Formula; Symmetry; Theory; Result
BaCeCl6; R-3; r²SCAN; "cell volume V (hexagonal axes) 809.5 Å³; number of formula units Z 3"
BeBON; P-6m2; r2SCAN+rVV10; "cell volume V 34.96 Å³; number of atoms in the cell 4"
LiVWCl6; P312; r2SCAN+U; "cell volume V 206.4 Å³; number of atoms in the cell 9"
Rb2TiCl4Br2; Imm2; PET-OMAD-S (machine-learned potential); "cell volume V (18 atoms) 515.5 Å³; volume per atom 28.64 Å³"
PbSi4; I-4m2; MACE-MPA-0 (machine-learned potential); "cell volume V 480.8 Å³; number of atoms in the cell 20; volume per atom 24.04 Å³"
Ag2TeI4; I4/m; MACE-MPA-0 (machine-learned potential); cell volume V (14 atoms) 564.3 Å³
Fe3Co3NiPd2; P31m; EAM (force field); "cell volume V (9 atoms) 110.0 Å³; volume per atom 12.22 Å³"
CsPt2P2; I4/mmm; r2SCAN+rVV10; "cell volume V 238.8 Å³; number of atoms in the cell 10"